Holes in Cs(NH3)NH2 in Pnma, No. 62 was studied in HSE06 + SOC (remark: The holes are so heavy that they may hop rather than move in bands, which the calculation assumes), where its (S²σ/τ)_max at T = 300 K equals 12 ×10¹⁰ W/(m K² s), its (S²σ/τ)_max at T = 600 K equals 13 ×10¹⁰ W/(m K² s) and its (S²σ/τ)_max at T = 900 K equals 12 ×10¹⁰ W/(m K² s).

Within r²SCAN+rVV10, Rb3K3Se4S2 in P-62m is found to have a principal component of the electric field gradient at the rubidium site of 0.55 ×10²¹ V/m², a Rb quadrupolar asymmetry parameter ηQ of 0.45, a size of the Rb NMR quadrupolar coupling CQ of 1.76 MHz, a position of the highest-frequency peak in the rubidium NQR spectrum of 0.912 MHz, a principal component of the electric field gradient at the potassium site of 0.111 ×10²¹ V/m² and a K quadrupolar asymmetry parameter ηQ of 0.68.

Within r²SCAN+rVV10, Ge4SiS6 in Cc, No. 9 is found to have a theoretical density of 3.27 g/cm³, a signed distance to the hull of all other phases (positive above) of 123 meV/atom and an energy of cohesion of 3.88 eV/atom.

TiCoPt2 in I4/mmm, No. 139 was studied in r²SCAN + SOC, where its spin-only magnetisation equals 0.38 T.